Calculated properties

* damiaoite (PtIn₂): r²SCAN αV/3 at room temperature 11.6 ppm/°C, average linear CTE (300–1000 K) 12.0 ppm/°C, direction-averaged linear thermal expansivity at room temperature from a full quasi-harmonic calculation 12.6 ppm/°C, electronic contribution to the thermal expansion coefficient 0.1 ppm/°C, thermodynamic Gruneisen parameter (300 K) 1.99, (∂P/∂T)_V at room temperature 3.7 MPa/K
* tetragonal AlTiN₂ (space group P4/mmm, No. 123): r²SCAN αV/3 at room temperature 8.0 ppm/°C, average linear CTE (300–1000 K) 9.9 ppm/°C, direction-averaged linear thermal expansivity at room temperature from a full quasi-harmonic calculation 8.3 ppm/°C, electronic contribution to the thermal expansion coefficient 0.1 ppm/°C, thermodynamic Gruneisen parameter (300 K) 1.96, (∂P/∂T)_V at room temperature 6.4 MPa/K